BiZnO2Cl (P21/m) was studied in r²SCAN+rVV10, where its cell volume (10 atoms) equals 177.2 Å³.
Zn2MgTe3 (Pmn21) was studied in PET-MAD-S 1.6 (machine-learned potential), where its cell volume equals 361.7 Å³ and its number of atoms in the cell equals 12.
Within r2SCAN meta-GGA, CaMgAsF (P4/nmm) is found to have a cell volume (8 atoms) of 150.5 Å³ and a volume per atom of 18.81 Å³.
spinel Y2CdSe4 was studied in PET-OMat-S (machine-learned potential), where its cell volume equals 1645 Å³, its number of formula units Z equals 8 and its volume per atom equals 29.38 Å³.
In2CdO4 (P-42m) was studied in r2SCAN meta-GGA, where its cell volume (7 atoms) equals 122.1 Å³.
Within r²SCAN+U, ULi2Cs3Cl9 (P-3m1) is found to have a cell volume (15 atoms) of 451.1 Å³ and a volume per atom of 30.07 Å³.
Within DFT (PBEsol), Al4RhIr2 (R-3m) is found to have a cell volume (hexagonal axes) of 308.4 Å³ and a number of atoms in the cell of 21.
USb2 (Pa-3) was studied in DFT (PBEsol), where its cell volume (12 atoms) equals 388.2 Å³.
Within r2SCAN meta-GGA, Bi2Al2Ru6Ti6K (P-4m2) is found to have a cell volume (Z = 1) of 310.9 Å³.
V3Be3Li4O12Cl (P-43n) was studied in r²SCAN+U, where its cell volume equals 572.7 Å³, its number of atoms in the cell equals 46 and its volume per atom equals 12.45 Å³.
Within r²SCAN+SOC, TaTiC2 (Pmmn) is found to have a cell volume (Z = 2) of 85.13 Å³.
NiZnMg2O4 (Pm) was studied in SevenNet-0 (machine-learned potential), where its cell volume (8 atoms) equals 97.55 Å³ and its volume per atom equals 12.19 Å³.